DFT-HSE06 predicts that CrTa2O6 [#136] has a calculated band gap in one spin channel of 4.84 eV.